Calculated properties

Ca2IrGa3 (P63/mmc) / r²SCAN / first-neighbor distance r(Ir–Ga): 2.65 Å / first-neighbor distance r(Ca–Ga): 3.08 Å
Tl<sub>3</sub>B<sub>3</sub>S<sub>10</sub> (P-1, no. 2) / r²SCAN / first-neighbor distance r(B–S): 1.91 Å / first-neighbor distance r(Tl–S): 3.14 Å
RbNiPS<sub>4</sub> (I4/mcm, no. 140) / r2SCAN+rVV10 / first-neighbor distance r(P–S): 2.05 Å / first-neighbor distance r(Ni–S): 2.20 Å / first-neighbor distance r(Rb–S): 3.41 Å
UCs₂Se₃ (#12) / r2SCAN+rVV10 / first-neighbor distance r(U–Se): 2.88 Å / first-neighbor distance r(Cs–Se): 3.37 Å
Ba6Y2Ga4O15 (P2/c) / r²SCAN / first-neighbor distance r(Ga–O): 1.81 Å / first-neighbor distance r(Y–O): 2.21 Å / first-neighbor distance r(Ba–O): 2.51 Å
C<sub>20</sub>H<sub>40</sub>Cl<sub>2</sub>CoN<sub>8</sub>O<sub>6</sub> (P-1, no. 2) / r2SCAN+rVV10 / first-neighbor distance r(H–O): 0.97 Å / first-neighbor distance r(H–C): 1.07 Å / first-neighbor distance r(N–C): 1.32 Å / first-neighbor distance r(N–Co): 2.10 Å / first-neighbor distance r(H–Cl): 2.15 Å
vacancy-ordered double perovskite Cs<sub>2</sub>NbCl<sub>6</sub> / r2SCAN+rVV10 / first-neighbor distance r(Nb–Cl): 2.43 Å / first-neighbor distance r(Cs–Cl): 3.62 Å
NaGaW<sub>2</sub>O<sub>8</sub> (P2/c, no. 13) / r²SCAN / first-neighbor distance r(W–O): 1.72 Å / first-neighbor distance r(Ga–O): 1.91 Å / first-neighbor distance r(Na–O): 2.33 Å
AgHgS (C2/m, no. 12) / r2SCAN+rVV10 / first-neighbor distance r(Ag–S): 2.39 Å / first-neighbor distance r(Hg–S): 2.44 Å
CaNi<sub>2</sub>(PO<sub>4</sub>)<sub>2</sub> (C2/c, no. 15) / r2SCAN+U / first-neighbor distance r(P–O): 1.51 Å / first-neighbor distance r(Ni–O): 1.97 Å / first-neighbor distance r(Ca–O): 2.27 Å
Pb<sub>2</sub>Cu<sub>3</sub>Cl<sub>8</sub> (C2/m, no. 12) / r2SCAN+rVV10 / first-neighbor distance r(Cu–Cl): 2.37 Å / first-neighbor distance r(Pb–Cl): 2.84 Å
Ca6Au3N (P21/c) / r²SCAN / first-neighbor distance r(Ca–N): 2.41 Å / first-neighbor distance r(Ca–Au): 2.91 Å
LiScOSe (I-4m2) / r²SCAN / first-neighbor distance r(Sc–O): 2.09 Å / first-neighbor distance r(Li–Se): 2.58 Å
ordered ScI<sub>1.5</sub>Cl<sub>0.5</sub> (C2/m, no. 12) / r2SCAN+rVV10 / first-neighbor distance r(Sc–Cl): 2.57 Å / first-neighbor distance r(Sc–I): 2.90 Å
NiFe<sub>2</sub>Cl<sub>8</sub> (C2/m, no. 12) / r2SCAN+U+rVV10 / first-neighbor distance r(Fe–Cl): 2.15 Å / first-neighbor distance r(Ni–Cl): 2.41 Å
Fe<sub>6</sub>RhPt<sub>5</sub> (Immm, no. 71) / r²SCAN / first-neighbor distance r(Fe–Rh): 2.65 Å / first-neighbor distance r(Fe–Pt): 2.66 Å
ordered Mg<sub>0.2</sub>Cd<sub>0.8</sub>O (I4/m, no. 87) / r²SCAN / first-neighbor distance r(Mg–O): 2.15 Å / first-neighbor distance r(Cd–O): 2.30 Å
La<sub>3</sub>Ir<sub>3</sub>Ga (Cmcm, no. 63) / r²SCAN / first-neighbor distance r(Ir–Ga): 2.55 Å / nearest-neighbour spacing d(Ir–Ir): 2.90 Å / first-neighbor distance r(La–Ir): 2.95 Å
Na<sub>2</sub>O<sub>2</sub>·8H<sub>2</sub>O (C2/c, no. 15) / r2SCAN+rVV10 / first-neighbor distance r(O–H): 0.97 Å / nearest-neighbour spacing d(O–O): 1.48 Å / first-neighbor distance r(Na–O): 2.35 Å
Ca<sub>5</sub>Ga<sub>6</sub>O<sub>14</sub> (Cmc2<sub>1</sub>, no. 36) / r²SCAN / first-neighbor distance r(Ga–O): 1.80 Å / first-neighbor distance r(Ca–O): 2.28 Å
Fe<sub>4</sub>CoPt<sub>3</sub> (I4/mmm, no. 139) / r²SCAN / first-neighbor distance r(Fe–Co): 2.59 Å / first-neighbor distance r(Fe–Pt): 2.59 Å
Bi2Cu4S5 (R-3m) / r²SCAN / first-neighbor distance r(Cu–S): 2.22 Å / first-neighbor distance r(Bi–S): 2.95 Å
LaIr<sub>2</sub>In<sub>7</sub> (I4/mmm, no. 139) / r²SCAN / first-neighbor distance r(Ir–In): 2.70 Å / first-neighbor distance r(La–In): 3.27 Å
Yb<sub>4</sub>Os<sub>6</sub>O<sub>19</sub> (I23, no. 197) / r²SCAN / first-neighbor distance r(Os–O): 1.93 Å / first-neighbor distance r(Yb–O): 2.25 Å
Mg<sub>5</sub>Rh<sub>4</sub>Ga<sub>2</sub> (P-1, no. 2) / r²SCAN / first-neighbor distance r(Rh–Ga): 2.48 Å / first-neighbor distance r(Mg–Rh): 2.62 Å
Li3U2ZrS6 (C2/m) / r²SCAN / first-neighbor distance r(Li–S): 2.60 Å / first-neighbor distance r(Zr–S): 2.64 Å / first-neighbor distance r(U–S): 2.77 Å
C<sub>14</sub>H<sub>15</sub>ClCuN<sub>2</sub>O<sub>7</sub> (P-1, no. 2) / r2SCAN+rVV10 / first-neighbor distance r(Cu–Cl): 2.24 Å
Pu<sub>3</sub>O<sub>5</sub>N (C2/c, no. 15) / r2SCAN+U / first-neighbor distance r(Pu–N): 2.21 Å / first-neighbor distance r(Pu–O): 2.29 Å
FeAsSe (P2/m, no. 10) / r²SCAN / first-neighbor distance r(Fe–Se): 2.33 Å / first-neighbor distance r(Fe–As): 2.38 Å
Rb<sub>4</sub>Ag<sub>3</sub>NpBr<sub>12</sub> (Im-3m, no. 229) / r2SCAN+U / first-neighbor distance r(Np–Br): 2.73 Å / first-neighbor distance r(Ag–Br): 2.77 Å / first-neighbor distance r(Rb–Br): 3.92 Å
Mg<sub>3</sub>AlSn<sub>2</sub> (Cmmm, no. 65) / r²SCAN / first-neighbor distance r(Mg–Sn): 3.04 Å / first-neighbor distance r(Al–Sn): 3.09 Å
ThTcAsN (P4/nmm, no. 129) / r²SCAN / first-neighbor distance r(Th–N): 2.34 Å / first-neighbor distance r(Tc–As): 2.51 Å